Simulation summary

[r2SCAN] tetragonal Hf3Si2 (P4/mbm, tetragonal), P in dilute solid solution (remark: it replaces Si): enthalpy of dissolution per solute atom at saturation = 0.06 eV, volume change ΔV = -2.7 Å³ per solute atom
[r2SCAN] orthorhombic LaRh3Si2 (Imma, orthorhombic), Mg in dilute solid solution (remark: it replaces Si): enthalpy of dissolution per solute atom at saturation = 0.11 eV, volume change ΔV = 5.9 Å³ per solute atom
[r2SCAN] hexagonal Si2Y (P6/mmm, hexagonal), Rh in dilute solid solution (remark: it replaces Si): enthalpy of dissolution per solute atom at saturation = -0.97 eV, volume change ΔV = -2.3 Å³ per solute atom, maximum binding energy between the solute and a neighbouring vacancy = -0.28 eV
[r2SCAN] TaB (Cmcm), dilute Al solute (remark: it replaces Ta): enthalpy of dissolution per solute atom at saturation = 1.10 eV, volume change ΔV = -2.4 Å³ per solute atom
[r2SCAN] cubic Ni16Si7Ti6 (Fm-3m, cubic), Sb in dilute solid solution (remark: it replaces Ti): enthalpy of dissolution per solute atom at saturation = 0.63 eV, volume change ΔV = 7.1 Å³ per solute atom